## La2Ni5Si3 in Ibam
r²SCAN results
resistivity × MFP, worst axis: 28.8 ×10⁻¹⁶ Ω m²

## LaNiO2 in P4/mmm
PBEsol results
softest optical mode frequency at q = 0 (negative if unstable): 108.5 cm^-1

## S4Se2Zr3 in P3m1
HSE06+D3(BJ) results
calculated smallest valence-to-conduction band gap at the same k-point: 1.891 eV

## AcNa3Sb2Se6 in C2/m
HSE06 results
calculated E_g: 2.17 eV